Simulation summary

Compound & Space group & Theory & Optical absorption per unit volume of a small spherical particle in water between 400 and 700 nm [μm²/μm³] & Optical absorption per unit volume of a small spherical particle in water between 700 and 1350 nm [μm²/μm³] \\
\hline
La$_2$Ni$_3$AgSi$_4$ & P$\bar{4}$m2, tetragonal & r2SCAN & 18 & 7.5 \\